| Formula | Symmetry | System | Functional | d ln ρe-ph/dT at T = 300 K (r2SCAN, SOC-corrected where applicable) [% per K] |
|---|---|---|---|---|
| PdAgAu | Cmmm | spin-orbit: if heavy | Ziman's formula (on r²SCAN's electron-phonon coupling, with PBEsol's spin-orbit correction) | 0.349 |